- Cu-Ga compound Cu5Ga4 [P-1]: DFT (r2SCAN) permittivity at 633 nm (ε1) -19, permittivity at 633 nm (ε2) 16
- zircon-type LuO4V, (100) slab, t_film = 7.0 Å: MACE-MPA-0 (machine-learned potential) surface energy 0.7 J/m2
- La2BiAsO6 [Cmc21]: r2SCAN+SOC r2SCAN gap with the coupling 2.59 eV
- Zr-Nb-Zn compound Zr2NbZn [P4/mmm]: DFT (r2SCAN) colour CIELAB (L*) 77, colour CIELAB (a*) 1, colour CIELAB (b*) -3, colour CIELAB (C*) 3